We ran DFT (LDA) on Al₂B₅N₅As₂ (R3m) and found that its DOS within ~0.4 eV of EF is 0.104 states/eV per atom. We ran r2SCAN+rVV10 on Rb3Y2TiTe6 (C2/m) and found that its heat of formation is -1.43 eV atom⁻¹. When the TiAl(101)/monoclinic HfZrO₄(10-2) [ferroelectric hafnia (210)] interface is calculated with r2SCAN+rVV10 with HSE06 band edges (remark: this method failed a lab check: a barrier's change between two metals on one substrate), the n-type barrier height is 1.24 eV and the p-type barrier height is 4.48 eV. When GaRbP₄O₁₂ (C2/m) is calculated with DFT (r2SCAN), the m*_DOS (electrons) is 0.59 m_0, the conduction-band effective DOS at 300 K is 1.2e+19 cm⁻³, the energy separation to the next conduction band is 0.83 eV, the effective hole mass is 11 m_0, the density of states effective mass of holes is 7.1 m_0 and the NV (300 K) is 4.7e+20 cm⁻³. When a neutral Al-on-Hf antisite in Zr₂HfAl₄C₆ (R-3m) (52-site supercell, all Δμ = 0 relative to the elemental phases) is calculated with DFT (r2SCAN), the E_f is 4.20 eV. When CuGeSe2 (R-3m) (on the lattice of SnGeSe2) is calculated with DFT (r2SCAN), the DOS within ~0.2 eV of EF is 0.231 states/eV per atom. We ran DFT (r2SCAN) on Ni₃Co₃Fe (P6₃/m) and found that its bulk modulus is 217 GPa. When In3Ga2P2As3 (Imm2) (-3.6% biaxial strain in the (010) plane, other dimensions held) is calculated with DFT-PBEsol, the directionally averaged hole effective mass (harmonic mean) is 0.101 m_0, the strain energy is 34.48 meV/atom and the mean in-plane stress σ∥ (positive = tensile) is -6.574 GPa.